formula	symmetry	system	functional	remark	net magnetic moment μ [μ_B/atom]
Co4NiIn5	P4/mmm	-	DFT-r2SCAN	-	0.00
GdPt4In	F-43m	-	DFT-r2SCAN	-	1.18
NpSi	P21/m	under biaxial strain of +4.5% in the (100) plane, other dimensions fixed	DFT-PBEsol	-	0.00
W4B	P-4m2	-	DFT-r2SCAN	-	0.00
Ni2MoS5	P21/m	-	r2SCAN+rVV10	-	0.02
Li5NiCu2Sn3	I-4m2	-	DFT-r2SCAN	-	0.00
Ca3Re4Ge4	I-43m	-	DFT-r2SCAN	-	0.00
RbKLi2O2	P4/nmm	-	r2SCAN+rVV10	-	0.00
Ti4RuZn3	P4/mmm	-	DFT-r2SCAN	-	0.00
AgCoF5	C2/c	-	r2SCAN+U	-	0.00
V13Mo3	Amm2	-	DFT-r2SCAN	-	0.00
CsCrSe2	R-3m	-	DFT-PBEsol	-	0.75
Co2Pt2Ni3	Cm	-	DFT-r2SCAN	-	1.00
La2Bi4O9	C2	-	r2SCAN+rVV10	-	0.00
Co3CuAl4	P3m1	constrained to the Co3CuIn4 lattice	rVV10	doubtful: a control may not isolate what it is meant to, or may not be quite as described	0.47
Ba2CuSn3	Fmmm	-	DFT-r2SCAN	-	0.00